Computed values

Q: What does r2SCAN give for tetragonal GeS2 (I-42d) (+2.4% uniaxial strain along [110], other dimensions held)?
A: The lowest optical phonon at the zone centre (negative if imaginary) is 95.97 cm⁻¹.

Q: What does r2SCAN give for AgGa(SO4)2 (C2/m)?
A: The energy above hull is 0.0 meV/atom, the cohesive energy is 4.29 eV/atom and the density is 4.15 g/cm³.

Q: What does Boltzmann equation in r2SCAN+rVV10 give for monoclinic Ag2Ga2Te3Se (C2)?
A: The share of the lattice thermal conductivity that is tunnelling between modes at 300 K by the Boltzmann equation in r2SCAN is 8.86 %, the ratio of the best direction's lattice thermal conductivity to the worst's at 300 K by the Boltzmann equation in r2SCAN is 1.15, the lattice thermal conductivity in its worst direction at 300 K by the Boltzmann equation in r2SCAN is 0.95 W/(m K), the mean width of the phonons, as a share of their frequency, in r2SCAN with dispersion forces at 300 K is 4.0 % and the mean lattice thermal conductivity at 300 K by the Boltzmann equation in r2SCAN is 1.04 W/(m K).

Q: What does PET-OMat-S (machine-learned potential) give for MnP-type PtGe (-1.5% biaxial strain in the (001) plane)?
A: The lowest optical phonon at the zone centre (negative if imaginary) is 38.34 cm⁻¹.

Q: What does PBEsol give for trigonal Sr6IrO (P-31m) (-0.8% uniaxial strain along [0001])?
A: The density of states within about 0.2 eV of the Fermi level is 0.653 states/eV per atom, the energy relative to the unstrained cell is 0.428 meV/atom and the uniaxial stress, positive in tension is -0.466 GPa.

Task: estimate the r2SCAN result for tetragonal Ag3Zn2 (I4/mmm).
Answer: bulk modulus 106 GPa

Q: What does SevenNet-l3i5 (machine-learned potential) give for rhombohedral CoPtF6 (R-3) (+1.6% biaxial strain in the (10-10) plane, other dimensions held)?
A: The lowest optical phonon at the zone centre (negative if imaginary) is 80.77 cm⁻¹.

Q: What does r2SCAN give for tetragonal EuInN (P4/nmm)?
A: The states at the Fermi level per eV per atom of its element (Eu 5d) is 0.13, the states at the Fermi level per eV per atom of its element (Eu 4f) is 1.86, the states at the Fermi level per eV per atom of its element (In 5s) is 0.045, the states at the Fermi level per eV per atom of its element (In 5p) is 0.15 and the states at the Fermi level per eV per atom of its element (N 2p) is 0.12.

Task: estimate the r2SCAN result for tetragonal Sr5Mg4Ga4 (I4/m).
Answer: shear modulus 14.8 GPa, Young's modulus 38.5 GPa, Poisson ratio 0.30, density 3.58 g/cm³, hydrostatic bulk modulus 31.6 GPa and universal anisotropy index 3.7

Q: What does r2SCAN with HSE06 band edges give for a vacant Ag site in tetragonal Ag2MgGeS4 (I-4) (site 2c at 0 0.5 0.25, in the growth that favours it most) (remark: further charges may be stable)?
A: The formation energy with Fermi level at valence band top (charge +1) is 1.47 eV and the formation energy with Fermi level at valence band top (charge -1) is 1.59 eV.

Task: estimate the r2SCAN result for Ba2TiOF6 (Cc) (at 300 K).
Answer: cubic forces at classical thermal displacements percent of harmonic 19, four phonon percent of heat carrying phonons scattering 10 and tunnelling percent of conductivity 26

Q: What does r2SCAN give for trigonal BaPaTaO6 (P-31c)?
A: The mean Bader charge (Ba) is 1.70 e, the mean Bader charge (Pa) is 2.94 e, the mean Bader charge (Ta) is 2.98 e and the mean Bader charge (O) is -1.27 e.

Task: estimate the r2SCAN+rVV10 result for the (100) surface of Pb7SnTe8 (Fm-3m) (ending in Pb4Te4 over Pb3SnTe4, from the bulk band edges).
Answer: surface ionization energy 4.17 eV

Task: estimate the PBEsol result for cubic MgCaScIn (F-43m).
Answer: phonon-limited resistivity at 300 K 24.0 μΩ cm

Task: estimate the r2SCAN result for orthorhombic Y5Rh2Au2 (Cmce).
Answer: mean Bader charge (Y) 1.61 e, mean Bader charge (Rh) -2.08 e and mean Bader charge (Au) -1.96 e

Q: What does r2SCAN give for orthorhombic Mg5Al2 (Ibam)?
A: The permittivity at 633 nm (ε1) is -33 and the permittivity at 633 nm (ε2) is 33.